DFT (r2SCAN) run on Sc2B2O4SeS (Cm, no. 8) finished: unit cell volume (Z = 2) = 328.1 Å³, volume per atom = 16.41 Å³